{"formula": "Mo2SbS2", "sg": "P2_1/m", "xc": "r²SCAN", "unit cell volume [Å³]": 192.0, "number of formula units Z": 2}
{"formula": "AlSiO3", "sg": "P-31m", "xc": "PBEsol", "unit cell volume (10 atoms) [Å³]": 108.1}
{"formula": "FeAsTe", "sg": "Pbca", "xc": "r²SCAN", "unit cell volume (Z = 8) [Å³]": 426.7}
{"formula": "high-temperature tetragonal NbPO5", "xc": "HSE06", "unit cell volume (14 atoms) [Å³]": 171.2}
{"formula": "TaWCSi", "sg": "R3m", "xc": "PET-MAD-S 1.6 (machine-learned potential)", "unit cell volume (hexagonal axes, 12 atoms) [Å³]": 160.0}
{"formula": "CrNi5", "sg": "Cmmm", "xc": "r²SCAN+rVV10", "unit cell volume (Z = 2) [Å³]": 128.6}
{"formula": "Zr11N12", "sg": "R-3m", "xc": "r²SCAN", "unit cell volume (hexagonal axes, 69 atoms) [Å³]": 842.5}
{"formula": "KCaTa2O6", "sg": "Fm-3m", "xc": "MACE-MPA-0 (machine-learned potential)", "unit cell volume [Å³]": 520.9, "number of formula units Z": 4}
{"formula": "C49 TiSi2", "sg": "Cmcm", "xc": "r²SCAN+SOC", "unit cell volume [Å³]": 169.9, "number of atoms in the cell": 12}
{"formula": "SbB2P3", "sg": "P3m1", "xc": "PET-MAD-S 1.6 (machine-learned potential)", "unit cell volume [Å³]": 96.15, "number of formula units Z": 1, "volume per atom [Å³]": 16.02}
{"formula": "La4AuIn", "sg": "P2_1/m", "xc": "r²SCAN", "unit cell volume (12 atoms) [Å³]": 379.9}
{"formula": "Ga4N3P", "sg": "Cm", "xc": "GFN1-xTB (tight binding)", "unit cell volume [Å³]": 246.8, "number of formula units Z": 2, "volume per atom [Å³]": 15.42}